According to r²SCAN, the (010) surface of Ti3Ga2Al (Cmmm) (ending in TiGa over TiAl) has a work function of 4.00 eV.
At the r²SCAN level, a ZrWMo(011) slab (Imma) shows a work function of 3.03 eV.
At the r²SCAN level, a Dy3ZrNi4B16(111) slab (I-4m2) (ISPIN = 1) shows a work function of 4.33 eV.
At the r²SCAN level, a CsCl-type PdAl(211) slab shows a work function of 4.65 eV.
According to r2SCAN+rVV10, a La5AuSe4(011) slab (Immm) (top layer La, then Se, La, Se, La, Se, La and Se) has a work function of 2.59 eV.
At the r²SCAN level, a Hf2TiVN4(11-20) slab (R-3m) (7.7 Å thick film) (remark: doubtful) shows a work function of 3.54 eV.
At the r2SCAN+rVV10 level, the (10-10) surface of BaAuSb (P63/mmc) (ending in half a plane of Ba over AuSb) shows a work function of 1.77 eV.
At the r²SCAN level, a Sc3MgC4(112) slab (Immm) shows a work function of 3.41 eV.
At the r2SCAN+rVV10 level, the (010) surface of AuTe2Cl (Cmcm) (ending in Cl over 2 Te) shows a work function of 6.30 eV.
According to r²SCAN, a full-Heusler Co2FeAl(210) slab has a work function of 4.31 eV.
At the r²SCAN level, a double perovskite SFRO(100) slab (I4/m) (top layer half a plane of O, then half a plane of O and Sr2FeReO2) shows a work function of 3.78 eV.
According to r²SCAN, the (001) surface of Fe5B3 (I4/mcm) has a work function of 4.87 eV.
According to r²SCAN, a Ca3Co4P4(100) slab (I-43m) (top layer half a plane of Ca, then 2 Co) has a work function of 2.74 eV.
According to HSE12, an Ag5Cu(010) slab (Amm2) (4.2 Å thick film) has a work function of 4.16 eV.
At the r²SCAN level, an Ir3Ge7(211) slab (Im-3m) (top layer 4 Ge, then 2 Ge) shows a work function of 4.89 eV.
At the PBEsol level, a FeSb2O6(100) slab (P42/mnm) (4.7 Å thick film) shows a work function of 6.10 eV.
At the r²SCAN level, a CoBe5(110) slab (F-43m) (top layer CoBe3, then 2 Be) shows a work function of 4.49 eV.
According to SG4, a Ru5Ir4(100) slab (I4/mmm) (16.1 Å thick film) has a work function of 4.48 eV.
At the r²SCAN level, a NdAuSn(10-12) slab (P63mc) (top layer half a plane of Au, then Sn) shows a work function of 4.05 eV.
At the r²SCAN level, a Zr5N2(331) slab (C2/c) shows a work function of 3.10 eV.
At the r²SCAN level, a B2 TiRh(111) slab (top layer Rh, then Ti) shows a work function of 4.41 eV.
According to r²SCAN, a Ti6In2O(401) slab (C2/m) has a work function of 4.01 eV.
According to r²SCAN, a Lu5Ga3(10-12) slab (P63/mcm) has a work function of 3.70 eV.
At the r²SCAN level, the (110) surface of Sc3IrC4 (C2/m) shows a work function of 3.60 eV.
According to r²SCAN, the (112) surface of Ca10Si6F (I-42m) (ending in Ca2F over Ca and 2 Ca) has a work function of 2.04 eV.
According to r²SCAN, a Ti2Mn2FeAl(001) slab (Cmcm) has a work function of 3.88 eV.
At the r²SCAN level, a DyRhIn5(100) slab (P4/mmm) (top layer half a plane of In, then DyRhIn2) shows a work function of 4.27 eV.
At the r²SCAN level, a SrIrIn2(041) slab (Cmcm) shows a work function of 3.34 eV.
According to r²SCAN, a Ta3W2SiB2(100) slab (I4cm) has a work function of 4.19 eV.
At the r²SCAN level, the (001) surface of Nb5Ge3B (I4/mcm) shows a work function of 3.90 eV.
According to r²SCAN, a Pd25Ge9(0001) slab (P-3) (top layer 3 Pd, then 2 Pd) has a work function of 4.51 eV.
At the r²SCAN level, the (301) surface of Nb8V (I4/mmm) shows a work function of 4.53 eV.